Computed values

* CSi2Sn9 (P3m1, no. 156): PBEsol density of states within about 0.4 eV of the Fermi level 0.229 states/eV per atom
* Mg2CdPuO6 (R3): r2SCAN volume 12 Å³ per atom
* Sc2ZrCu4Ge4 (Immm): r2SCAN electrons per atom (filled shells, Sc 3d) 1.9, band centre from the Fermi level (filled shells, Sc 3d) -2.48 eV, electrons per atom (filled shells, Zr 4d) 3.1, band centre from the Fermi level (filled shells, Zr 4d) -2.57 eV, electrons per atom (filled shells, Cu 3d) 9.7, band centre from the Fermi level (filled shells, Cu 3d) -3.87 eV
* Ga5PdPtSr (Imm2, no. 44): r2SCAN elastic constant (C11) 127 GPa, elastic constant (C12) 63.5 GPa, elastic constant (C13) 39.0 GPa, elastic constant (C22) 134 GPa, elastic constant (C23) 63.4 GPa, elastic constant (C33) 148 GPa
* BaLaO6SrTa (Cm, no. 8): HSE06+BSE (remark: doubtful) binding energy of the lowest direct exciton 0.680 eV, refractive index at 589 nm with excitons 2.165
* BCoFe (131) surface (Fmmm, no. 69): r2SCAN surface energy 2.6 J/m²
* S2Sn3Te2 (C2/m, no. 12): LDA (remark: doubtful: it includes the strain energy of another functional's geometry) formation energy -0.4 eV per atom
* In9MgSc2 (P4/mmm, no. 123): r2SCAN formation energy -0.3 eV per atom